MoSe2 (0001)/BaSnO3 (100) interface by r2SCAN+rVV10 -> ideal work of separation 0.542 J/m^2, shortest distance across the interface 2.96 Å, interface dipole potential -0.469 eV
monoclinic Ba3Sn2MoO9 (C2/m) by r2SCAN+U -> elastic stiffness constant C46 11.2 GPa